Computed values

We ran r2SCAN meta-GGA on AcTe (Pm-3m) and found that its total spin moment is 0.69 μB per formula unit.